Computed values

Within r2SCAN+rVV10, ScSiTe3 [#148] is found to have a density of 4.96 g/cm³, an energy above competing phases of -47 meV/atom and a cohesive energy of 4.11 eV/atom. Within r2SCAN, B2NAs [P-4m2] (+2% biaxial strain in the (100) plane, other dimensions held) is found to have a mean distance to the nearest neighbour of 1.802 Å, a shortest distance from N to its first shell of neighbours of 1.730 Å and a longest distance from N to its first shell of neighbours of 1.759 Å.